Simulation summary

When the orthorhombic KO(111)/cubic Mg2Sn(111) heterointerface is calculated with r²SCAN+rVV10 with HSE06 band edges, the VBM of KO relative to Mg2Sn is -3.58 eV and the CBM of KO relative to Mg2Sn is 0.62 eV.